First-principles data

CsTlPaCl6 [P-31c] by r2SCAN+rVV10 => VBM offset between the two spin channels 2.67 eV, E_CBM(opposite spin) − E_CBM 0.18 eV